DFT results

Calculations on tetragonal ordered K₀.₅Na₁.₅PtH₂ [P4̄m2, #115] with DFT (PBEsol) yield a unit cell volume (10 atoms) of 183.5 Å³. Calculations on orthorhombic AlSbO₄ [Cmmm, #65] with optB86b-vdW yield a unit cell volume of 125.0 Å³ and a number of formula units Z of 2. With r²SCAN+rVV10, we obtain for monoclinic Th(PO₄)Br [P2₁/c, #14] a unit cell volume (28 atoms) of 447.7 Å³. Calculations on ThPtSn [F-43m] with DFT (PBEsol) yield a unit cell volume (12 atoms) of 305.8 Å³. With optB86b-vdW, we obtain for η-Mn₃N₂ a unit cell volume (10 atoms) of 94.60 Å³. With rev-vdW-DF2, we obtain for PbSiCSn [P3m1] a unit cell volume of 89.57 Å³ and a number of formula units Z of 1. Calculations on KLaAu4O8 [I-4] with DFT (PBEsol) yield a unit cell volume (28 atoms) of 392.2 Å³ and a volume per atom of 14.01 Å³. With HISS, we obtain for monoclinic Sb₂Se₃ [P2₁/m, #11] a unit cell volume of 293.1 Å³, a number of atoms in the cell of 10 and a volume per atom of 29.31 Å³. Calculations on Zr2CO [R-3m] with DFT (PBEsol) yield a unit cell volume (hexagonal axes) of 147.9 Å³ and a number of formula units Z of 3. With Stillinger-Weber (force field), we obtain for orthorhombic ordered Cd₀.₄Zn₀.₆S₀.₆Se₀.₄ [Imm2, #44] a unit cell volume of 458.0 Å³ and a number of atoms in the cell of 20. With MACE-MPA-0 (machine-learned potential), we obtain for tetragonal Fe [I4/mmm, #139] (remark: doubtful) a unit cell volume (2 atoms) of 20.59 Å³. With vdW-DF2, we obtain for trigonal Mo₂Zn [P3̄m1, #164] a unit cell volume of 49.37 Å³, a number of atoms in the cell of 3 and a volume per atom of 16.46 Å³. With rev-vdW-DF2, we obtain for Ge2Ga2Se5 [P-3m1] a unit cell volume of 198.5 Å³, a number of atoms in the cell of 9 and a volume per atom of 22.05 Å³. With r2SCAN meta-GGA, we obtain for orthorhombic Sc₄BiS₂ [Cmcm, #63] a unit cell volume of 583.8 Å³ and a number of atoms in the cell of 28. Calculations on tetragonal TaSbO₅ [I4mm, #107] with r2SCAN meta-GGA yield a unit cell volume (14 atoms) of 256.8 Å³. Calculations on hexagonal MgNi₆As₄ [P6̄m2, #187] with r2SCAN meta-GGA yield a unit cell volume (11 atoms) of 146.5 Å³ and a volume per atom of 13.32 Å³. With DFT-LDA, we obtain for SrAg3 [Pnma] a unit cell volume of 343.9 Å³ and a number of atoms in the cell of 16. Calculations on rhombohedral Na₂ZnGeCl₆ [R3, #146] with DFT (PBEsol) yield a unit cell volume (hexagonal axes) of 767.7 Å³ and a number of atoms in the cell of 30. Calculations on monoclinic AgInGa₄Te₃SSe₄ [Cm, #8] with SevenNet-0 (machine-learned potential) yield a unit cell volume (Z = 2) of 794.9 Å³. Calculations on trigonal SnBi₂Sb₂ [P3m1, #156] with r²SCAN+rVV10 yield a unit cell volume of 470.6 Å³ and a number of formula units Z of 3. Calculations on Zr2Au4ZnAl [P-3m1] with HSE06 hybrid DFT yield a unit cell volume of 147.4 Å³ and a number of formula units Z of 1. Calculations on NiSi2P3 [Imm2] with MACE-MPA-0 (machine-learned potential) yield a unit cell volume (12 atoms) of 206.1 Å³. Calculations on rhombohedral HfSn₃S₈ [R3̄m, #166] with DFT (PBEsol) yield a unit cell volume (hexagonal axes, 36 atoms) of 827.0 Å³. With PET-OMat-S (machine-learned potential), we obtain for Ge3Si4C3 [R3m] a unit cell volume (hexagonal axes, 30 atoms) of 455.2 Å³ and a volume per atom of 15.17 Å³. Calculations on Mg8In6AlCd [I4/mmm] with r2SCAN meta-GGA yield a unit cell volume of 702.7 Å³ and a number of atoms in the cell of 32. With DFT (PBEsol), we obtain for chalcopyrite MgGeP₂ a unit cell volume (16 atoms) of 350.7 Å³. Calculations on hexagonal Ni₄AlAs₃ [P6̄m2, #187] with r2SCAN meta-GGA yield a unit cell volume (8 atoms) of 111.4 Å³. With MACE-MPA-0 (machine-learned potential), we obtain for trigonal SrZn₂Sb₂ [P3̄m1, #164] a unit cell volume (5 atoms) of 139.7 Å³. Calculations on rhombohedral Ru₂NiAg [R3̄m, #166] with DFT (PBEsol) yield a unit cell volume (hexagonal axes) of 161.5 Å³ and a number of formula units Z of 3. Calculations on orthorhombic PdAuSn₈ [C222, #21] with DFT (PBEsol) yield a unit cell volume (20 atoms) of 483.1 Å³ and a volume per atom of 24.15 Å³. With r²SCAN+rVV10, we obtain for monoclinic ordered SnS₀.₅Te₀.₂₅Se₀.₂₅ [Pm, #6] a unit cell volume (8 atoms) of 219.5 Å³. With HSE06 hybrid DFT, we obtain for cubic FeIr₃ [Pm3̄m, #221] a unit cell volume of 55.55 Å³ and a number of atoms in the cell of 4.